DFT results

r2SCAN meta-GGA run on TmCuO2 in P63/mmc finished: unit cell volume = 116.3 Å³, number of formula units Z = 2
r2SCAN+rVV10 run on BaTl6Bi in Fm-3m finished: cell volume = 992.0 Å³, number of atoms in the cell = 32, volume per atom = 31.00 Å³
r2SCAN meta-GGA run on Ti6S in Cmcm finished: conventional cell volume (28 atoms) = 461.2 Å³
r2SCAN meta-GGA run on CuScTi2S6 in Cm finished: cell volume (Z = 2) = 389.6 Å³